Computed values

hexagonal BrCaHO in P6$_3$mc, no. 186 by PBEsol+D3(BJ) => mean electronic dielectric constant ε$_∞$ 3.283, directionally averaged long-wavelength refractive index 1.812, n$_e$ − n$_o$ -0.019
monoclinic ordered Cs$_{0.5}$Rb$_{0.5}$AuClF$_2$ in Cm, no. 8 by PBEsol => mean electronic dielectric constant ε$_∞$ 2.671, directionally averaged long-wavelength refractive index 1.634
ScPOTeSe2 in P1, no. 1 by PBEsol (remark: doubtful) => mean electronic dielectric constant ε$_∞$ 9.052, directionally averaged long-wavelength refractive index 3.009
triclinic In$_2$MgSSeTe$_2$ in P1, no. 1 by PBEsol (remark: doubtful) => mean electronic dielectric constant ε$_∞$ 7.890, directionally averaged long-wavelength refractive index 2.809
In2C3N6 in C2/m, on the lattice of Y2C3N6 by PBEsol (remark: doubtful) => mean electronic dielectric constant ε$_∞$ 6.883, directionally averaged long-wavelength refractive index 2.624
NaLi2Tl2Br5 in Cm by PBEsol => mean electronic dielectric constant ε$_∞$ 4.077, directionally averaged long-wavelength refractive index 2.019
zinc-blende MgSe in F-43m, +1.2% biaxial strain in the (111) plane by r2SCAN+D3(BJ) => mean electronic dielectric constant ε$_∞$ 4.244, directionally averaged long-wavelength refractive index 2.060, n$_e$ − n$_o$ -0.005; vs measured: unstrained MgSe (phase not stated): refractive index = 2.44 (at 589 nm); unstrained MgSe (rock salt, Fm-3m): electronic permittivity = 5.9
monoclinic AlKSSe in C2, no. 5 by r2SCAN => mean electronic dielectric constant ε$_∞$ 3.151, directionally averaged long-wavelength refractive index 1.775
LaInTe2 in R3m, +1% uniaxial strain along [11-20] by PBEsol (remark: doubtful) => mean electronic dielectric constant ε$_∞$ 12.23, directionally averaged long-wavelength refractive index 3.497
monoclinic HInOSe in P2$_1$/m, no. 11 by r2SCAN+D3(BJ) => mean electronic dielectric constant ε$_∞$ 5.022, directionally averaged long-wavelength refractive index 2.241
MgSnAs2 in Pna21 by r2SCAN+D3(BJ) (remark: doubtful) => mean electronic dielectric constant ε$_∞$ 9.267, directionally averaged long-wavelength refractive index 3.044
trigonal Au$_2$Cl$_6$Zr in P$\bar{3}$m1, no. 164 by PBEsol => mean electronic dielectric constant ε$_∞$ 4.294, directionally averaged long-wavelength refractive index 2.072